Computed values

1. ErNb6Sn5 (R-3m): DFT-r2SCAN resistivity × MFP, worst axis 111 ×10⁻¹⁶ Ω m²
2. Pt2Cu3 (C2/m): DFT-r2SCAN resistivity × MFP, worst axis 13.4 ×10⁻¹⁶ Ω m²
3. InSn (P21/m): DFT-r2SCAN resistivity × MFP, worst axis 10.3 ×10⁻¹⁶ Ω m²
4. NbNi4Zn3 (R-3m): DFT-r2SCAN resistivity × MFP, worst axis 15.2 ×10⁻¹⁶ Ω m²